Calculated properties

PBEsol run on Al4Pb4Sc3Y (space group #8) finished: unit-cell volume = 539.0 Å³, number of formula units Z = 2
r²SCAN run on N2NiZr (space group #156) finished: volume of the conventional unit cell (Z = 2) = 97.12 Å³
rVV10 run on S3SeTe4W4 (space group #6) finished: unit cell volume (12 atoms) = 273.9 Å³
PBEsol run on dhcp cobalt metal (space group #194) finished: cell volume V (4 atoms) = 41.97 Å³
r²SCAN+rVV10 run on CaGa2Te4 (space group #82) finished: cell volume V (14 atoms) = 459.2 Å³
r²SCAN run on Cs6Te (space group Fd-3m) finished: conventional cell volume = 7503 Å³, number of formula units Z = 8
PBEsol run on AlGaN2 (space group #160) finished: volume of the unit cell (hexagonal axes, 24 atoms) = 262.3 Å³, volume per atom = 10.93 Å³
r²SCAN run on La4O3 (space group I4/mmm) finished: cell volume (14 atoms) = 277.5 Å³
r²SCAN run on Al2FeNi (space group #225) finished: conventional cell volume (16 atoms) = 189.4 Å³, volume per atom = 11.84 Å³
r²SCAN run on La3LuS4 (space group #65) finished: cell volume V = 383.4 Å³, number of formula units Z = 2, volume per atom = 23.96 Å³
r²SCAN+rVV10 run on ClCsI2Sr (space group #62) finished: volume of the conventional unit cell (20 atoms) = 874.0 Å³
PBE+D3(BJ) run on MoS4Ti (space group #187) finished: unit cell volume = 106.4 Å³, number of atoms in the cell = 6, volume per atom = 17.73 Å³
rVV10 run on NbO4W (space group #6) finished: unit cell volume = 72.92 Å³, number of formula units Z = 1
vdW-DF3-opt2 run on Ca2KO5Ta (space group #71) finished: conventional cell volume (18 atoms) = 258.5 Å³
r²SCAN run on CdIn3Ga8 (space group P-4m2) finished: unit-cell volume = 250.1 Å³, number of formula units Z = 1, volume per atom = 20.84 Å³
revPBE0 run on Cd4Mg3Se2Te5 (space group #160) finished: volume of the unit cell (hexagonal axes, Z = 3) = 1397 Å³, volume per atom = 33.26 Å³